DFT results

DFT (r2SCAN) gives NiTb3Si2 (Pnma) a formation energy of -0.81 eV/atom.

DFT (r2SCAN) gives NiLuF5 (C2/c) a formation energy of -3.43 eV/atom.

r²SCAN+rVV10 predicts that C32H20N4 (P-1) has a formation energy of 0.08 eV/atom.

DFT (r2SCAN) gives PdRbCsSi2 (P3m1) a formation energy of -0.05 eV/atom.

DFT (r2SCAN) gives ordered Ta0.5Nb1.5Au3 (Amm2) a formation energy of -0.13 eV/atom.

DFT (PBEsol) gives Zr2Ge (I4/mcm) a formation energy of -0.81 eV/atom.

Measurements on LiH2OCl (phase not stated) find a formation enthalpy of -170.31 kcal/mol (298 K). WC gives LiH2OCl (Pmma) a formation energy of -1.40 eV/atom.

DFT (r2SCAN) predicts that Ag4Au4Pt (I4/mmm) has a formation energy of -0.06 eV/atom.